Calculations on hexagonal Pt3Ir3Zr10 in P-62m, No. 189 with DFT (r2SCAN) yield a modulus of elasticity in shear of 43 GPa.
With DFT (r2SCAN), we obtain for tetragonal ZnAg2La3 in P4/mmm, No. 123 a modulus of elasticity in shear of 21.0 GPa, a tensile modulus of 55.7 GPa, a Poisson's ratio ν of 0.32, a crystal density of 7.08 g cm⁻³, a bulk modulus (K) of 53.0 GPa and a Ranganathan–Ostoja-Starzewski anisotropy index of 0.45.
With r2SCAN+rVV10, we obtain for rhombohedral Sn3MgSe4 in R-3m, No. 166 a modulus of elasticity in shear of 30.7 GPa, a tensile modulus of 78.3 GPa, a Poisson's ratio ν of 0.28, a crystal density of 5.69 g cm⁻³, a bulk modulus (K) of 58.3 GPa and a Ranganathan–Ostoja-Starzewski anisotropy index of 1.0.
Calculations on tetragonal Bi5VTi10 in I422, No. 97 with DFT (r2SCAN) yield a modulus of elasticity in shear of 52.1 GPa, a tensile modulus of 132 GPa, a Poisson's ratio ν of 0.27, a crystal density of 8.41 g cm⁻³, a bulk modulus (K) of 94.2 GPa and a Ranganathan–Ostoja-Starzewski anisotropy index of 0.40.
Calculations on CoGe2 in Cmce with DFT (r2SCAN) yield a modulus of elasticity in shear of 77 GPa and a tensile modulus of 197 GPa.
With DFT (r2SCAN), we obtain for rhombohedral CdSbO3 in R3, No. 146 a modulus of elasticity in shear of 17 GPa and a tensile modulus of 48 GPa.
With r2SCAN+rVV10, we obtain for orthorhombic InZnCdSbTe2 in Pmn21, No. 31 a modulus of elasticity in shear of 19 GPa and a tensile modulus of 51 GPa.
With DFT (r2SCAN), we obtain for TiV2 in I4/mmm a modulus of elasticity in shear of 52 GPa and a tensile modulus of 136 GPa.
Calculations on orthorhombic Fe2Sr2O5 in Fmmm, No. 69 with r2SCAN+U yield a modulus of elasticity in shear of 54 GPa and a tensile modulus of 142 GPa.
Calculations on rhombohedral Bi3La8SbTe4 in R-3m, No. 166 with r2SCAN+rVV10 yield a modulus of elasticity in shear of 30.6 GPa, a tensile modulus of 77.9 GPa, a Poisson's ratio ν of 0.27, a crystal density of 7.05 g cm⁻³, a bulk modulus (K) of 57.0 GPa and a Ranganathan–Ostoja-Starzewski anisotropy index of 2.4.
With r2SCAN+rVV10, we obtain for monoclinic InLaCa2Se4 in P2/m, No. 10 a modulus of elasticity in shear of 24.3 GPa, a tensile modulus of 62.3 GPa, a Poisson's ratio ν of 0.29, a crystal density of 4.79 g cm⁻³, a bulk modulus (K) of 48.3 GPa and a Ranganathan–Ostoja-Starzewski anisotropy index of 1.8.
Calculations on rhombohedral PtPbF6 in R-3m, No. 166 with DFT (r2SCAN) yield a modulus of elasticity in shear of 21.1 GPa, a tensile modulus of 57.3 GPa, a Poisson's ratio ν of 0.36, a crystal density of 7.87 g cm⁻³, a bulk modulus (K) of 66.7 GPa and a Ranganathan–Ostoja-Starzewski anisotropy index of 1.3. Measurements on it find a density of 7.98 g/cm³ (BaGeF6 type, powder).
With DFT (r2SCAN), we obtain for hexagonal Al3Ni2Y in P6/mmm, No. 191 a modulus of elasticity in shear of 78.5 GPa, a tensile modulus of 194 GPa, a Poisson's ratio ν of 0.24, a crystal density of 5.07 g cm⁻³, a bulk modulus (K) of 123 GPa and a Ranganathan–Ostoja-Starzewski anisotropy index of 0.06.
Calculations on orthorhombic PdTlRbBr4 in Pmmm, No. 47 with r2SCAN+rVV10 yield a modulus of elasticity in shear of 8.5 GPa, a tensile modulus of 21.5 GPa, a Poisson's ratio ν of 0.27, a crystal density of 4.90 g cm⁻³, a bulk modulus (K) of 15.5 GPa and a Ranganathan–Ostoja-Starzewski anisotropy index of 0.28.
With r2SCAN+rVV10, we obtain for AgCuInGaTe4 in I-4 a modulus of elasticity in shear of 20 GPa and a tensile modulus of 52 GPa.
With r2SCAN+rVV10, we obtain for monoclinic C11H16ClN5O2 in Cc, No. 9 a modulus of elasticity in shear of 7.1 GPa, a tensile modulus of 18.1 GPa, a Poisson's ratio ν of 0.28, a crystal density of 1.58 g cm⁻³, a bulk modulus (K) of 13.3 GPa and a Ranganathan–Ostoja-Starzewski anisotropy index of 1.5.
Calculations on monoclinic C6H18N4O4 in P21/c, No. 14 with r2SCAN+rVV10 yield a modulus of elasticity in shear of 4.8 GPa, a tensile modulus of 13.3 GPa, a Poisson's ratio ν of 0.37, a crystal density of 1.38 g cm⁻³, a bulk modulus (K) of 15.6 GPa and a Ranganathan–Ostoja-Starzewski anisotropy index of 6.2.
Calculations on tetragonal ZnBa2 in I4/mmm, No. 139 with r2SCAN+rVV10 yield a modulus of elasticity in shear of 9.5 GPa, a tensile modulus of 23.8 GPa, a Poisson's ratio ν of 0.25, a crystal density of 4.44 g cm⁻³, a bulk modulus (K) of 15.4 GPa and a Ranganathan–Ostoja-Starzewski anisotropy index of 0.49.
With r2SCAN+rVV10, we obtain for monoclinic V2TeSe3 in Pm, No. 6 a modulus of elasticity in shear of 23.4 GPa, a tensile modulus of 59.0 GPa, a Poisson's ratio ν of 0.26, a crystal density of 5.91 g cm⁻³, a bulk modulus (K) of 34.6 GPa and a Ranganathan–Ostoja-Starzewski anisotropy index of 2.6.
Calculations on cubic Pd2CuS4 in Fd-3m, No. 227 with DFT (r2SCAN) yield a modulus of elasticity in shear of 30.8 GPa, a tensile modulus of 84.1 GPa, a Poisson's ratio ν of 0.37, a crystal density of 5.47 g cm⁻³, a bulk modulus (K) of 104 GPa and a Ranganathan–Ostoja-Starzewski anisotropy index of 0.30.
Calculations on triclinic Mo3TiSb4O4F36 in P1, No. 1 with r2SCAN+rVV10 yield a modulus of elasticity in shear of 10 GPa and a tensile modulus of 25 GPa.
With DFT (r2SCAN), we obtain for hexagonal In2PtPdTi2 in P-6m2, No. 187 a modulus of elasticity in shear of 44.5 GPa, a tensile modulus of 121 GPa, a Poisson's ratio ν of 0.36, a crystal density of 9.96 g cm⁻³, a bulk modulus (K) of 137 GPa and a Ranganathan–Ostoja-Starzewski anisotropy index of 0.69.
Calculations on hexagonal AgMoAsS in P63mc, No. 186 with DFT (r2SCAN) yield a modulus of elasticity in shear of 36 GPa and a tensile modulus of 97 GPa.
With DFT (r2SCAN), we obtain for Tl2GeO3 in Cc a modulus of elasticity in shear of 14 GPa and a tensile modulus of 35 GPa.